DFT results

formula, symmetry, system, method, remark, result, observed
Ba1 Rh1 Sn4, Cmcm, "V_Sn^0 defect, Sn-rich", r2SCAN meta-GGA, -, formation energy 0.6 eV, -
In8Se, I4/mmm, -, r2SCAN meta-GGA, -, ⟨q_Bader⟩(In) 0.12 e; ⟨q_Bader⟩(Se) -0.97 e, -
Ga2 O7 Si1 Sr2, P2_1, -, r2SCAN meta-GGA, -, upper limit of the phonon spectrum 1034 1/cm; frequency of the highest longitudinal optical (LO) mode at the Γ point 1032 1/cm; mean vibrational frequency 384 1/cm; first-moment Debye temperature 737 K; width of the largest phonon bandgap 105 1/cm; ZPE 71.5 meV atom⁻¹, -
Bi1 Ca1 O3, R-3, -, r2SCAN meta-GGA, -, ⟨q_Bader⟩(Ca) 1.60 e; ⟨q_Bader⟩(Bi) 2.16 e; ⟨q_Bader⟩(O) -1.25 e, -
La5 O12 Rh2, C2/m, -, HSE06 hybrid DFT, -, calculated min. direct gap 0.72 eV, -
α-Sc, -, -, PET-OMAD-S (machine-learned potential), -, stiffness matrix element C44 25.98 GPa; max. Γ phonon freq. (computed cell) 198.3 1/cm; Poisson's ratio (Voigt–Reuss–Hill average) 0.278; longitudinal acoustic velocity (polycrystalline average) 5.096 km/s; polycrystalline transverse sound velocity 2.826 km/s; elastic Debye temperature θ_D 326.6 K, "C44 = 27.7 GPa (hcp, single crystal, 298 K), Poisson's ratio = 0.279 (hcp, α, 298 K), longitudinal speed of sound = 5.57 km/s, transverse speed of sound = 3.07 km/s, Debye temperature = 359 K (low temperature)"
Be2 H8 Na1 Rb3, P-3m1, -, r2SCAN meta-GGA, -, V_zz(Na) 0.102 ×10²¹ V/m²; η_Q(Na) 0.00; abs(C_Q) for Na 0.257 MHz; highest ν_NQR(Na) 0.128 MHz; V_zz(Be) -0.197 ×10²¹ V/m²; η_Q(Be) 0.00, -
o-HfO2, Pca2_1, Sr_Hf-Y_Hf complex, r2SCAN meta-GGA, the host may rearrange around Sr_Hf–Y_Hf(+1), ε(1+/0) − E_v 0.04 eV, -
BaCaHgBi2, Cmc21, "(010) surface, 9.3 Å film", r2SCAN meta-GGA, -, CBM depth below vacuum 2.1 eV, -
Ir1 Mn1 Si1, P-62m, -, r2SCAN meta-GGA, -, bare conduction-electron plasma energy E_p 3.61 eV; lowest unscreened intraband plasma energy over electric-field directions 2.54 eV; energy of the lowest-lying plasmon 22.10 eV; fraction of incident sunlight absorbed by an opaque specimen 48 %; visible light transmission (VLT) through a 10 nm film 28 %; width of the energy range where the principal components of Re ε differ in sign 0.00 eV, -
Mg2 O5 Te1, C2/c, at a temperature of 300 K, r2SCAN meta-GGA, -, median free path ℓ of the phonons that carry heat 46 nm; median heat-carrier speed 3.7 km/s; median τ of heat-carrying phonons 9.9 ps, -
"aluminum hafnium tantalum oxide glass (Hf/(Al+Hf+Ta) = 0.16, Ta/(Al+Hf+Ta) = 0.05)", -, -, r²SCAN+rVV10, a learned potential made the glass; this method failed its lab check; its conductivities tend to be low, vibrational thermal conductivity at 100 K in the Allen–Feldman model 0.422 W m-1 K-1; vibrational thermal conductivity at 150 K in the Allen–Feldman model 0.675 W m-1 K-1; vibrational thermal conductivity at 200 K in the Allen–Feldman model 0.879 W m-1 K-1; vibrational thermal conductivity at 250 K in the Allen–Feldman model 1.03 W m-1 K-1; vibrational thermal conductivity at 400 K in the Allen–Feldman model 1.30 W m-1 K-1; vibrational thermal conductivity at 500 K in the Allen–Feldman model 1.38 W m-1 K-1, -
Co5Zn, P-62m, -, r2SCAN meta-GGA, -, absorptive part of the interband relative permittivity at 0.5 eV 69; absorptive part of the interband relative permittivity at 0.75 eV 63; absorptive part of the interband relative permittivity at 1 eV 37; absorptive part of the interband relative permittivity at 1.25 eV 30; absorptive part of the interband relative permittivity at 1.5 eV 30; absorptive part of the interband relative permittivity at 2 eV 25, -
Ca5 Mn1 P4, Cm, -, r2SCAN meta-GGA, -, density of states effective mass for electrons 2.6 mₑ; conduction-band effective DOS at room temperature 1e+20 per cm³; separation between the lowest conduction band and the next one of the same spin 0.11 eV; hole eff. mass 1.4 mₑ; hole DOS effective mass 2.7 mₑ; effective density of states in the valence band at room temperature 1.1e+20 per cm³, -
Ca3 O4 Sr1, Pm-3m, "H_i defect, at the chemical potential limit most favorable to the defect", r²SCAN with HSE06 band edges, -, formation energy ΔE_f with the Fermi level at the center of the bandgap 1.54 eV, -
P2 S6 Ti1, Fdd2, -, r²SCAN+rVV10, -, shear modulus of elasticity 6.7 GPa; Young's modulus E 17.5 GPa; Poisson's coefficient ν 0.31; ρ 2.25 g/cm^3; bulk modulus 13.7 GPa; elastic anisotropy (universal index) 9.8, -